DFT results

[r2SCAN+rVV10] hexagonal C(0001)/cubic TiPtGe(110) interface: shortest distance across = 2.39 Å, interface dipole = -0.24 eV
[ωB97X] Rb2Ag2SeTe (P-6m2), -3% biaxial strain in the (10-10) plane: volume = 31.6 Å³/atom
[DFT-r2SCAN] RbBe2F5 (C2): strongest Raman line = 389 cm-1, strongest Raman line percent of area = 40, strongest Raman line efficiency = 5.3 ×10⁻⁹ per cm per sr, total Raman efficiency = 13 ×10⁻⁹ per cm per sr, mean electronic permittivity = 1.84
[DFT-HSE06] Mn3Ni2 (Immm) (remark: doubtful): magnetic moment = 2.93 μB/atom
[r2SCAN+rVV10 with HSE06 band edges] film of orthorhombic AlGaN2(100) [wurtzite (11-20)] on monoclinic InGa3N4(010) [wurtzite (11-20)]: valence offset (film less substrate) = -0.794 eV, conduction offset (film less substrate) = 1.41 eV
[DFT-r2SCAN] LaIr4Ga6 (P-6m2): width of hyperbolic range = 0.00 eV, mean interband ε2 from 800 to 2500 nm = 50
[DFT-r2SCAN] quartz-type BAsO4 (P3121) (remark: signs depend on the cell's orientation): Pockels coefficient (r11) = -0.90 pm/V, Pockels coefficient (r41) = -0.22 pm/V
[r2SCAN+U] Mg3FeSi2O8 (P21/c): mean Bader charge (Mg) = 1.77 e, mean Bader charge (Fe) = 1.46 e, mean Bader charge (Si) = 3.30 e, mean Bader charge (O) = -1.67 e